DFT (r2SCAN) gives Zn2MnN3 (space group Cmc2_1) an AFM–PM transition temperature TN of 63 K, a mean-field critical temperature of 234 K and a Curie–Weiss temperature of 190 K.
r²SCAN+rVV10 gives RePCl9 (space group P-1) an AFM–PM transition temperature TN of 7.6 K, a mean-field critical temperature of 37 K, a Curie–Weiss temperature of 17 K, a bandwidth of the spin-wave dispersion of 11 meV and a max. magnon speed of 1.7 km s⁻¹.
r²SCAN+U+rVV10 gives Cs4Mn3SnCl12 (space group Im-3m) an AFM–PM transition temperature TN of 47 K, a mean-field critical temperature of 73 K, a Curie–Weiss temperature of -70 K, a bandwidth of the spin-wave dispersion of 7.6 meV and a max. magnon speed of 3.5 km s⁻¹.
DFT (r2SCAN) predicts that RbCrP2S7 (space group C2) has an AFM–PM transition temperature TN of 12 K, a mean-field critical temperature of 22 K, a Curie–Weiss temperature of -27 K, a bandwidth of the spin-wave dispersion of 4.5 meV, a max. magnon speed of 3.1 km s⁻¹ and a smallest spin wave velocity of 0.84 km s⁻¹.
r²SCAN+U predicts that LiNiF4 (space group C2/m) has an AFM–PM transition temperature TN of 8.1 K, a mean-field critical temperature of 19 K, a Curie–Weiss temperature of -15 K, a bandwidth of the spin-wave dispersion of 11 meV, a max. magnon speed of 4.0 km s⁻¹ and a smallest spin wave velocity of 0.84 km s⁻¹.
r²SCAN+U gives FeSnF4 (space group C2/c) an AFM–PM transition temperature TN of 28 K, a mean-field critical temperature of 48 K, a Curie–Weiss temperature of -49 K, a bandwidth of the spin-wave dispersion of 6.3 meV, a max. magnon speed of 2.6 km s⁻¹ and a smallest spin wave velocity of 1.1 km s⁻¹.
DFT (r2SCAN) gives BaCu2(AsO4)2 (space group P2_1/c) an AFM–PM transition temperature TN of 32 K, a mean-field critical temperature of 56 K, a Curie–Weiss temperature of -45 K, a bandwidth of the spin-wave dispersion of 31 meV, a max. magnon speed of 16 km s⁻¹ and a smallest spin wave velocity of 4.2 km s⁻¹.
DFT (r2SCAN) predicts that VWCoIr (space group Pmmm) has an AFM–PM transition temperature TN of 175 K and a mean-field critical temperature of 285 K.
DFT (r2SCAN) predicts that LiTiMoO4 (space group Cmcm) has an AFM–PM transition temperature TN of 109 K, a mean-field critical temperature of 588 K, a Curie–Weiss temperature of -511 K, a bandwidth of the spin-wave dispersion of 119 meV, a max. magnon speed of 56 km s⁻¹ and a smallest spin wave velocity of 3.1 km s⁻¹.
DFT (r2SCAN) predicts that BaLa2Cr2TiO9 (space group Cmmm) has an AFM–PM transition temperature TN of 181 K, a mean-field critical temperature of 339 K, a Curie–Weiss temperature of -393 K, a bandwidth of the spin-wave dispersion of 62 meV, a max. magnon speed of 27 km s⁻¹ and a smallest spin wave velocity of 13 km s⁻¹.
r²SCAN+U gives Ca2NiTeO6 (space group P21/c) an AFM–PM transition temperature TN of 6.3 K, a mean-field critical temperature of 13 K, a Curie–Weiss temperature of -28 K, a bandwidth of the spin-wave dispersion of 5.7 meV and a max. magnon speed of 3.4 km s⁻¹.
DFT (r2SCAN) predicts that Y2CoZnC (space group P4/mmm) (remark: The state that began with all its spins parallel has lost its moments, and lies 50 meV per spin above this order in r2SCAN, which is far less than parallel spins do in the model. So its spins don't follow the model, and none of these values can be relied on) has an AFM–PM transition temperature TN of 197 K, a mean-field critical temperature of 460 K and a bandwidth of the spin-wave dispersion of 456 meV.
DFT (r2SCAN) predicts that MgMnScS4 (space group C2/c) has an AFM–PM transition temperature TN of 96 K, a mean-field critical temperature of 142 K, a Curie–Weiss temperature of 17 K, a bandwidth of the spin-wave dispersion of 31 meV, a max. magnon speed of 9.4 km s⁻¹ and a smallest spin wave velocity of 4.2 km s⁻¹.
r²SCAN+U+rVV10 gives MnGa2Br6Cl2 (space group C2/m) an AFM–PM transition temperature TN of 1.7 K, a mean-field critical temperature of 2.4 K, a Curie–Weiss temperature of -2.4 K, a bandwidth of the spin-wave dispersion of 0.25 meV, a max. magnon speed of 0.17 km s⁻¹ and a smallest spin wave velocity of 0.11 km s⁻¹.
DFT (r2SCAN) gives AgZn(SeO4)2 (space group C2/m) an AFM–PM transition temperature TN of 6.5 K, a mean-field critical temperature of 32 K and a Curie–Weiss temperature of -37 K.
DFT (r2SCAN) gives SrFeOSe (space group Pnma) an AFM–PM transition temperature TN of 235 K, a mean-field critical temperature of 577 K, a Curie–Weiss temperature of -454 K, a bandwidth of the spin-wave dispersion of 83 meV, a max. magnon speed of 31 km s⁻¹ and a smallest spin wave velocity of 8.8 km s⁻¹.
r²SCAN+U gives CaCoTeO5 (space group C2/c) an AFM–PM transition temperature TN of 23 K, a mean-field critical temperature of 32 K, a Curie–Weiss temperature of -32 K, a bandwidth of the spin-wave dispersion of 5.5 meV, a max. magnon speed of 3.2 km s⁻¹ and a smallest spin wave velocity of 1.4 km s⁻¹.
r²SCAN+U predicts that SrCrF5 (space group P2_12_12_1) has an AFM–PM transition temperature TN of 1.4 K, a mean-field critical temperature of 2.9 K, a Curie–Weiss temperature of -2.1 K, a bandwidth of the spin-wave dispersion of 0.57 meV, a max. magnon speed of 0.18 km s⁻¹ and a smallest spin wave velocity of 0.08 km s⁻¹. When SrCrF5 (phase not stated) is measured, the Curie-Weiss temperature is -18 K (magnetic susceptibility).
r²SCAN+U gives MgNiPdO4 (space group Imma) an AFM–PM transition temperature TN of 13 K, a mean-field critical temperature of 27 K, a Curie–Weiss temperature of -2.6 K, a bandwidth of the spin-wave dispersion of 16 meV, a max. magnon speed of 2.4 km s⁻¹ and a smallest spin wave velocity of 0.80 km s⁻¹.
r²SCAN+U+rVV10 predicts that Cs2CrCl5 (space group P4/mmm) has an AFM–PM transition temperature TN of 12 K, a mean-field critical temperature of 49 K, a Curie–Weiss temperature of -49 K, a bandwidth of the spin-wave dispersion of 8.4 meV, a max. magnon speed of 6.0 km s⁻¹ and a smallest spin wave velocity of 1.2 km s⁻¹.
DFT (r2SCAN) gives Co2RhS4 (space group Imma) an AFM–PM transition temperature TN of 242 K, a mean-field critical temperature of 326 K, a Curie–Weiss temperature of -273 K, a bandwidth of the spin-wave dispersion of 66 meV, a max. magnon speed of 32 km s⁻¹ and a smallest spin wave velocity of 26 km s⁻¹.
r²SCAN+rVV10 gives CsCeNiS3 (space group Cmcm) an AFM–PM transition temperature TN of 26 K, a mean-field critical temperature of 51 K, a Curie–Weiss temperature of 29 K, a bandwidth of the spin-wave dispersion of 43 meV and a max. magnon speed of 8.6 km s⁻¹.
r²SCAN+U gives TlNiPdF5 (space group Imma) an AFM–PM transition temperature TN of 17 K, a mean-field critical temperature of 32 K, a Curie–Weiss temperature of -19 K, a bandwidth of the spin-wave dispersion of 10 meV, a max. magnon speed of 4.3 km s⁻¹ and a smallest spin wave velocity of 1.3 km s⁻¹.
DFT (r2SCAN) gives CsRbRhF6 (space group P3m1) an AFM–PM transition temperature TN of 3.3 K, a mean-field critical temperature of 6.6 K, a Curie–Weiss temperature of -4.3 K, a bandwidth of the spin-wave dispersion of 3.7 meV, a max. magnon speed of 2.1 km s⁻¹ and a smallest spin wave velocity of 0.80 km s⁻¹.
DFT (r2SCAN) predicts that V6GaAl5 (space group Immm) (remark: The state that began with all its spins parallel has lost its moments, and lies 57 meV per spin above this order in r2SCAN, which is far less than parallel spins do in the model. So its spins don't follow the model, and none of these values can be relied on) has an AFM–PM transition temperature TN of 1220 K, a mean-field critical temperature of 1770 K, a Curie–Weiss temperature of -1830 K, a bandwidth of the spin-wave dispersion of 642 meV and a max. magnon speed of 210 km s⁻¹.
r²SCAN+U gives KNiPO4 (space group Pna21) an AFM–PM transition temperature TN of 15 K, a mean-field critical temperature of 27 K, a Curie–Weiss temperature of -19 K, a bandwidth of the spin-wave dispersion of 7.8 meV, a max. magnon speed of 2.4 km s⁻¹ and a smallest spin wave velocity of 1.9 km s⁻¹.
r²SCAN+U gives SrNi2(AsO4)2·2H2O (space group C2/m) an AFM–PM transition temperature TN of 7.5 K, a mean-field critical temperature of 13 K, a Curie–Weiss temperature of 1.4 K, a bandwidth of the spin-wave dispersion of 5.8 meV, a max. magnon speed of 1.0 km s⁻¹ and a smallest spin wave velocity of 0.33 km s⁻¹.
r²SCAN+U gives Mn2VF6 (space group P42/mnm) an AFM–PM transition temperature TN of 40 K, a mean-field critical temperature of 53 K, a Curie–Weiss temperature of -40 K, a bandwidth of the spin-wave dispersion of 7.4 meV, a max. magnon speed of 2.0 km s⁻¹ and a smallest spin wave velocity of 1.6 km s⁻¹.
DFT (r2SCAN) predicts that Ti2Nb (space group I4/mmm) has an AFM–PM transition temperature TN of 448 K, a mean-field critical temperature of 648 K and a bandwidth of the spin-wave dispersion of 325 meV.
r²SCAN+U gives CuSiO3·H2O (space group R-3) an AFM–PM transition temperature TN of 12 K, a mean-field critical temperature of 26 K, a Curie–Weiss temperature of -17 K, a bandwidth of the spin-wave dispersion of 15 meV, a max. magnon speed of 5.2 km s⁻¹ and a smallest spin wave velocity of 2.2 km s⁻¹. In experiments on it, the Curie-Weiss temperature is -70 K (dioptase, polycrystal, vibrating-sample magnetometer).
r²SCAN+U gives Ba2V3F10 (space group C2/m) an AFM–PM transition temperature TN of 12 K, a mean-field critical temperature of 181 K, a Curie–Weiss temperature of -127 K, a bandwidth of the spin-wave dispersion of 27 meV and a max. magnon speed of 13 km s⁻¹.
DFT (r2SCAN) predicts that GaV2O4 (space group I4_1/amd) has an AFM–PM transition temperature TN of 525 K, a mean-field critical temperature of 832 K, a Curie–Weiss temperature of -513 K, a bandwidth of the spin-wave dispersion of 230 meV, a max. magnon speed of 50 km s⁻¹ and a smallest spin wave velocity of 37 km s⁻¹.